Computed values

Q: What does PBEsol give for cubic LiAg2Al [Fm-3m, no. 225] (cell parameters taken from YAg2Al)?
A: The electron-phonon mass enhancement parameter λ is 1.011 and the mean free path le of conduction electrons at 300 K is 5.356 nm.

Task: estimate the PBEsol result for Ba2AuIn3 [Cm].
Answer: electron-phonon mass enhancement parameter λ 0.820 and mean free path le of conduction electrons at 300 K 2.361 nm

Q: What does PBEsol give for trigonal barium disilicide [P-3m1, no. 164] (-2.4% strain along [11-20], no Poisson relaxation)?
A: The electron-phonon mass enhancement parameter λ is 0.406 and the mean free path le of conduction electrons at 300 K is 8.136 nm.

Task: estimate the r2SCAN result for Mo2N [Pnnm].
Answer: electron-phonon mass enhancement parameter λ 0.967 and mean free path le of conduction electrons at 300 K 2.387 nm